Calculated properties

[r²SCAN] GaCa3N3 [Imm2, No. 44]: volume of the conventional unit cell = 229.0 Å³, number of atoms in the cell = 14, volume per atom = 16.36 Å³
[HISS] ScNi2In [Immm]: volume of the conventional unit cell (8 atoms) = 120.0 Å³
[r2SCAN+U] Cr2Li5O8 [P-1, No. 2]: volume of the conventional unit cell (Z = 1) = 173.4 Å³
[HSE06+D3(BJ)] TiPtS3Se [P3m1]: volume of the conventional unit cell = 110.3 Å³, number of formula units Z = 1